Calculated properties

| Compound | Symmetry | System | Functional | Remark | Result |
|---|---|---|---|---|---|
| CuBO2 | I-42d, #122 | temperature: 300, grain: 20 | Boltzmann equation in PET-MAD, on a structure that the potential relaxed and DFT didn't | - | off-diagonal fraction κOD/κL at 300 K (phonon Boltzmann transport, MLFF) 5.81 %; fractional four-phonon scattering rate Γ4/Γ_tot of heat-carrying phonons at 300 K from the Boltzmann transport equation (BTE) using an ML interatomic potential 18.4 %; phonon MFP at 50% of cumulative κL at 300 K from the Boltzmann transport equation with an MLIP 60.7 nm; MLIP lattice thermal conductivity in the a direction at 300 K from the phonon BTE 8.83 W/mK; MLIP-based phonon thermal conductivity in the b direction at 300 K from Boltzmann transport theory 8.83 W/mK; lattice thermal conductivity κL in the c direction at 300 K from the phonon BTE with a machine learning interatomic potential 9.90 W/mK |
| CoAl2O4 | Fd-3m, #227 | start: HSE06 | DFT (HSE06) | - | energy gap Eg of the HSE06 starting point for one-shot GW 5.11 eV |
| P-3m1 SiTe2(10-10) on P-3m1 AgScSe2(10-10) | - | - | r2SCAN+rVV10 | - | d_min (film–substrate) 2.61 Å; interface dipole barrier -0.55 eV |
| InGa4AlP6 | P3m1 | - | r2SCAN+SOC | - | theoretical VBM–CBM gap 1.58 eV |
| CuCd2(AsO4)2 | P-1, #2 | - | r2SCAN shifted to the HSE06 gap | - | lowest photon energy with direct absorption coefficient α_dir ≥ 1 μm⁻¹ 3.81 eV; theoretical optical absorption onset relative to Eg 0.18 eV; lowest photon energy with direct absorption coefficient α_dir ≥ 10 μm⁻¹ 4.88 eV; linear absorption coefficient (direct transitions, 589 nm) 0.00 per μm; photovoltaic efficiency limit of a 0.5 μm film from direct optical transitions 0.2 % |
| Cs4SiBr3 | I-43m, #217 | - | r²SCAN | - | mean atomic volume 47.1 Å³/atom |
| Pb4ZrSb3O13 | R3m, #160 | - | r²SCAN | - | R at λ = 450 nm 15 %; R at λ = 550 nm 13 %; R at λ = 633 nm 12 %; R at λ = 650 nm 11 % |
| cinnabar-type HgSe | - | free carriers (electrons) | HSE06+SOC | - | S (300 K, doping 1e+18 cm⁻³) -396 uV/K; S (300 K, doping 1e+19 cm⁻³) -204 uV/K; S (300 K, doping 1e+20 cm⁻³) -55 uV/K |
| Ca2(CN2)Cl2 | C2/m, #12 | - | r²SCAN | - | E_hull 0.0 meV/atom; cohesive energy of the solid 5.20 eV atom⁻¹; density ρ 2.48 g/cm^3 |
| AgBi2InS5 | Cmc2_1, #36 | - | HSE06+SOC | - | intrinsic electrical conductivity in the a direction divided by the relaxation time at 900 K 0.0014 ×10¹⁸ per Ω m s; undoped conductivity σ along lattice vector b divided by scattering time τ at 900 K 0.00013 ×10¹⁸ per Ω m s; undoped conductivity σ along lattice vector c divided by scattering time τ at 900 K 0.00020 ×10¹⁸ per Ω m s |
| Ca2ZnIn5 | I4/mmm, #139 | - | r²SCAN | - | principal component of the electric field gradient at the calcium site 0.11 ×10²¹ V/m²; asymmetry parameter of the electric field gradient at Ca 0.53; magnitude of the Ca quadrupole coupling constant 0.106 MHz; highest Ca NQR frequency 0.022 MHz |
| Ba3TeS2 | P-3m1, #164 | - | r2SCAN+rVV10 | - | mean atoms-in-molecules (AIM) charge on Ba 1.44 e; mean atoms-in-molecules (AIM) charge on Te -1.38 e; mean atoms-in-molecules (AIM) charge on S -1.47 e |
| LaEuPd4P4 | P4/mmm, #123 | - | r²SCAN | - | ΔEf -1.03 eV atom⁻¹ |
| RbV(HPO3)2 | Cmc2_1, #36 | - | HSE | without scattering by spins | lattice thermal conductivity along the a axis at 300 K from the Boltzmann transport equation with HSE06 2.55 W/mK; lattice thermal conductivity κb at 300 K from HSE06 BTE calculations 2.69 W/mK; κL,c (300 K, BTE, HSE06) 0.90 W/mK; direction-averaged LTC in the isotopically pure limit at 300 K (phonon BTE at the HSE06 level) 2.05 W/mK; κL along the highest-κL direction (BTE, HSE06, 300 K) 2.69 W/mK |
| MnZnAl2 | I4/mmm, #139 | - | r²SCAN | - | largest sphere-integrated spin magnetisation 3.04 Bohr magnetons |
| P-1 Bi4O7(010) on I4/mcm TlInSe2(100) | - | - | r2SCAN+rVV10 | - | interface separation energy 0.270 J m⁻²; d_min (film–substrate) 3.26 Å; interface dipole barrier -0.898 eV |